compound  space group  theory  result
iron hafnium fluoride (Fe2HfF8)  I-42m, No. 121  r2SCAN+U  convex hull distance ΔE_hull 9 meV per atom; D_calc 5.65 g/cc; SOC-corrected formation energy -3.233 eV per atom
cesium uranium tantalum sulfide (CsUTaS6)  P312, No. 149  r2SCAN+rVV10  convex hull distance ΔE_hull 107 meV per atom; cohesive energy 5.01 eV per atom; D_calc 4.35 g/cc; SOC-corrected formation energy -1.296 eV per atom
rubidium nickel selenide (Rb2Ni3Se4)  Fddd, No. 70  DFT (r2SCAN)  convex hull distance ΔE_hull 0.0 meV per atom; cohesive energy 3.60 eV per atom; D_calc 4.90 g/cc
potassium indium tantalum chloride (KIn2TaCl8)  P-1, No. 2  r2SCAN+rVV10  convex hull distance ΔE_hull 70 meV per atom; cohesive energy 3.62 eV per atom; D_calc 3.49 g/cc; SOC-corrected formation energy -1.533 eV per atom